{"formula": "ordered In0.2Al0.8N", "sg": "I-4m2", "xc": "r2SCAN", "remark": "doubtful", "orientationally averaged effective hole mass (harmonic average) [m_e]": 0.805}